When Na2TaNb5O16 (space group P1) is calculated with DFT (PBEsol) (remark: doubtful: the cell isn't fully relaxed), the volume of the unit cell is 291.9 Å³, the number of atoms in the cell is 24 and the volume per atom is 12.16 Å³.
When GaP is calculated with DFT (PBE), the volume of the unit cell is 167.1 Å³ and the number of formula units Z is 4.
When WCo3Si4 (space group R3) is calculated with GFN1-xTB (tight binding), the volume of the unit cell (hexagonal axes, Z = 3) is 311.9 Å³.
We ran r2SCAN meta-GGA on orthorhombic HfZrW2P4 (space group Pmm2) and found that its volume of the unit cell is 129.2 Å³ and its number of formula units Z is 1.
When trigonal TaNbGe (space group P3m1) is calculated with DFT (PBEsol), the volume of the unit cell (Z = 1) is 53.25 Å³.
When orthorhombic Ba2SrZn3In9 (space group Fmm2) is calculated with PET-MAD-S 1.6 (machine-learned potential), the volume of the unit cell is 1612 Å³ and the number of atoms in the cell is 60.
We ran r2SCAN+rVV10 on triclinic Sn(PF6)F (space group P1) and found that its volume of the unit cell (Z = 2) is 221.9 Å³.
When Ag3Ga (space group Imm2) is calculated with r2SCAN meta-GGA, the volume of the unit cell (8 atoms) is 135.4 Å³.
When tetragonal Cs2WBr2F4 (space group I4/mmm) is calculated with r2SCAN+U+rVV10, the volume of the unit cell (18 atoms) is 445.1 Å³.
When rhombohedral Al4P3Sb (space group R3m) is calculated with GFN1-xTB (tight binding), the volume of the unit cell (hexagonal axes) is 536.6 Å³, the number of formula units Z is 3 and the volume per atom is 22.36 Å³.
We ran DFT (PBEsol) on trigonal Al3Cu2 (space group P-3m1) and found that its volume of the unit cell is 72.60 Å³, its number of formula units Z is 1 and its volume per atom is 14.52 Å³.
When Rb2MnCl4 (space group I4/mmm) is calculated with HISS, the volume of the unit cell (Z = 2) is 415.5 Å³ and the volume per atom is 29.68 Å³.
When tetragonal YRh5InAs2 (space group P4/mmm) is calculated with r2SCAN meta-GGA, the volume of the unit cell (9 atoms) is 147.9 Å³.
We ran DFT (PBEsol) on CsPtH2 (space group Cmcm) and found that its volume of the unit cell (16 atoms) is 345.3 Å³ and its volume per atom is 21.58 Å³.
We ran SevenNet-l3i5 (machine-learned potential) on monoclinic Sb2AsPO10 (space group C2) and found that its volume of the unit cell is 376.6 Å³ and its number of formula units Z is 2.
When HfZr2Al (space group I4/mmm) is calculated with TM, the volume of the unit cell is 164.6 Å³ and the number of formula units Z is 2.